Calculated properties

According to MACE-MPA-0+D3(BJ) (machine-learned potential), monoclinic C5H4N2S2 (P21/m, no. 11) has a volume of the conventional unit cell of 331.3 Å³ and a number of atoms in the cell of 26. According to PBEsol, tetragonal InSc intermetallic (P4/mmm, no. 123) has a volume of the conventional unit cell (2 atoms) of 43.19 Å³ and a volume per atom of 21.59 Å³. According to r2SCAN+SOC, CaGa2Sb (P4/mmm) has a volume of the conventional unit cell (4 atoms) of 91.86 Å³. At the MACE-MPA-0 (machine-learned potential) level, rhombohedral scandium gallium oxide Sc3GaO6 (R3, no. 146) shows a volume of the conventional unit cell (hexagonal axes, Z = 3) of 344.6 Å³. At the r2SCAN level, cubic potassium indium neptunium oxide K2InNpO6 (Fm-3m, no. 225) shows a volume of the conventional unit cell (40 atoms) of 581.6 Å³ and a volume per atom of 14.54 Å³. According to HISS, L12 TiPd3 (Pm-3m, no. 221) has a volume of the conventional unit cell (4 atoms) of 58.37 Å³. At the PBEsol level, rhombohedral rubidium bismuth sulfide RbBiS2 (R3m, no. 160) shows a volume of the conventional unit cell (hexagonal axes, 12 atoms) of 337.4 Å³. According to rev-vdW-DF2, rhombohedral lanthanum osmium iodide La2OsI2 (R-3m, no. 166) has a volume of the conventional unit cell (hexagonal axes, 15 atoms) of 517.0 Å³. At the SevenNet-0 (machine-learned potential) level, monoclinic calcium zinc oxide Ca5ZnO6 (C2/m, no. 12) shows a volume of the conventional unit cell of 322.8 Å³ and a number of formula units Z of 2. At the PET-OMat-S (machine-learned potential) level, Bi3Te2Se2 (C2/m) shows a volume of the conventional unit cell of 481.2 Å³ and a number of formula units Z of 2. According to r2SCAN+U, trigonal sodium gallium uranium chloride NaGaUCl6 (P-31c, no. 163) has a volume of the conventional unit cell of 544.7 Å³ and a number of atoms in the cell of 18. At the r2SCAN+U+rVV10 level, tetragonal potassium cobalt bromide K3CoBr5 (I4/mcm, no. 140) shows a volume of the conventional unit cell (36 atoms) of 1117 Å³ and a volume per atom of 31.03 Å³.